DFT results

When Al1 Ga3 [Imm2] is calculated with r2SCAN, the interband ε2 (0.5 eV) is 208, the interband ε2 (0.75 eV) is 134, the interband ε2 (1 eV) is 74, the interband ε2 (1.25 eV) is 36, the interband ε2 (1.5 eV) is 20 and the interband ε2 (2 eV) is 8.1.
When C1 Eu1 Rh3 [Pm-3m] is calculated with r2SCAN, the interband ε2 (0.5 eV) is 12, the interband ε2 (0.75 eV) is 14, the interband ε2 (1 eV) is 20, the interband ε2 (1.25 eV) is 25, the interband ε2 (1.5 eV) is 27 and the interband ε2 (2 eV) is 25.
When Ga2 Nb5 Sb1 [I4/mcm] is calculated with r2SCAN, the interband ε2 (0.5 eV) is 73, the interband ε2 (0.75 eV) is 50, the interband ε2 (1 eV) is 37, the interband ε2 (1.25 eV) is 31, the interband ε2 (1.5 eV) is 24 and the interband ε2 (2 eV) is 20.
We ran r2SCAN on Ba2AuZn7 [P-4m2] and found that its interband ε2 (3 eV) is 6.2 and its interband ε2 (5 eV) is 4.7.
We ran r2SCAN on PdCu5Zn4 [C2/m] and found that its interband ε2 (0.5 eV) is 66, its interband ε2 (0.75 eV) is 32, its interband ε2 (1 eV) is 19, its interband ε2 (1.25 eV) is 11, its interband ε2 (1.5 eV) is 5.7 and its interband ε2 (2 eV) is 5.4.
When Au1 Sc1 Zn1 [Immm] is calculated with r2SCAN, the interband ε2 (0.5 eV) is 62, the interband ε2 (0.75 eV) is 56, the interband ε2 (1 eV) is 34, the interband ε2 (1.25 eV) is 20, the interband ε2 (1.5 eV) is 17 and the interband ε2 (2 eV) is 13.
When Se4 Ta1 Ti1 [C2/m] is calculated with r2SCAN+rVV10, the interband ε2 (0.5 eV) is 17, the interband ε2 (0.75 eV) is 11, the interband ε2 (1 eV) is 12, the interband ε2 (1.25 eV) is 14, the interband ε2 (1.5 eV) is 13 and the interband ε2 (2 eV) is 6.4.
When Hf2 In1 Ti1 [P4/mmm] is calculated with r2SCAN, the interband ε2 (0.5 eV) is 45, the interband ε2 (0.75 eV) is 35, the interband ε2 (1 eV) is 30, the interband ε2 (1.25 eV) is 30, the interband ε2 (1.5 eV) is 26 and the interband ε2 (2 eV) is 19.
We ran r2SCAN on ScZnInGa [Pmmm] and found that its interband ε2 (3 eV) is 12 and its interband ε2 (5 eV) is 9.3.
When Mg2 Ni2 Pd1 Sc5 [P4/mbm] is calculated with r2SCAN, the interband ε2 (3 eV) is 9.7 and the interband ε2 (5 eV) is 7.2.
When Ba1 Cu2 Zn3 [P6/mmm] is calculated with r2SCAN, the interband ε2 (3 eV) is 6.9 and the interband ε2 (5 eV) is 4.5.
When Ge7 La3 Ru2 [Cmmm] is calculated with r2SCAN, the interband ε2 (3 eV) is 13 and the interband ε2 (5 eV) is 10.